Simulation summary

V4MnRu in Cmmm; DFT-r2SCAN; energy above the convex hull 42 meV/atom; E_coh 4.96 eV/atom; density of states at the Fermi level 0.61 per eV per atom; band value of the electronic specific heat coefficient 8.64 mJ/(mol K²); density ρ 7.68 g/cm³